cubic ordered VCoSi0.25Ge0.75 [P-43m, cubic] / DFT (PBEsol) / polycrystalline transverse sound velocity 3.739 km s⁻¹ / θ_D^el 523.8 K
orthorhombic Zn3STe2 [C222, orthorhombic] / DFT (PBEsol) / polycrystalline transverse sound velocity 2.293 km s⁻¹ / θ_D^el 270.1 K